Computed values

1. ZrTlLiCl<sub>6</sub> in #163: r2SCAN+rVV10 VB1–VB2 splitting 0.51 eV
2. AuBaTeF in #129: r2SCAN + SOC (remark: The undoped crystal's own electrons and holes change the coefficient by 10 μV/K or more up to 10¹⁸ per cm³ at 900 K, and the second set's often at heavier doping and lower temperature too. Those values hang on the gap, and on giving electrons and holes the same relaxation time. r2SCAN usually makes a gap too narrow. HSE06 gives these bands a gap of 1.33 eV) Seebeck coefficient S<sub>a</sub> of the undoped material at 600 K -178 μV/K, Seebeck coefficient S<sub>a</sub> of the undoped material at 900 K -126 μV/K, undoped c-axis Seebeck coefficient at 600 K -774 μV/K, undoped c-axis Seebeck coefficient at 900 K -526 μV/K
3. Pt<sub>2</sub>FeSc in #123: r2SCAN ρλ along the worst axis 32.3 ×10⁻¹⁶ Ω m²
4. BaGeOF<sub>4</sub> in #57, O vacancy (VO): HSE06 (remark: further charges may be stable) (+2/0) level relative to the valence band maximum 2.85 eV, (+2/0) level's depth below the conduction band minimum 3.43 eV, (0/-2) level relative to the valence band maximum 4.67 eV, (0/-2) level's depth below the conduction band minimum 1.61 eV
5. WTa<sub>2</sub>Sc<sub>3</sub>C<sub>6</sub> in #12: r2SCAN elastic stiffness C46 18.1 GPa
6. SnMnAg<sub>2</sub>S<sub>4</sub> in #121, Pb at the Ag position (PbAg), site fraction 1/8: N12 total spin moment per cell 19 μ_B, maximum site-projected spin moment 4.052 μ_B
7. Na<sub>2</sub>KRbSe<sub>2</sub> in #99: r2SCAN+rVV10 theoretical smallest direct band-gap energy E<sub>g</sub>,dir 2.63 eV
8. RhLiSeS in #160: r2SCAN shear modulus G 21 GPa, modulus of elasticity in tension 55 GPa